Formula & Symmetry & Case & Functional & Remark & Result \\
\hline
MnInSnCl5 & C2/c, monoclinic & - & r2SCAN+U+rVV10 & - & electron density of states mass 1.8 m_e; effective density of conduction states at 300 K 6.3e+19 per cm³; distance to the next conduction band of its spin 0.13 eV; hole mass 2.6 m_e; hole density of states mass 3.9 m_e; effective density of valence states at 300 K 1.9e+20 per cm³ \\
UNiAs2 & P4/nmm, tetragonal & - & MACE-MPA-0 (machine-learned potential) & not the ground state & energy of formation -0.60 eV per atom \\
MgTa2S4 & Imm2, orthorhombic & at p = 16 GPa & hybrid DFT (HSE06) & - & lattice constant a 3.199 Å; lattice constant b 12.78 Å; lattice constant c 5.490 Å; density 7.614 g/cm³; mean distance to the nearest neighbour 2.405 Å; shortest distance from Mg to its first shell of neighbours 2.438 Å \\
Ta3CS3 & P21/m, monoclinic & - & DFT (r2SCAN) & - & absorption of a small sphere in water (400 to 700 nm) 16 μm²/μm³; absorption of a small sphere in water (700 to 1350 nm) 5.1 μm²/μm³ \\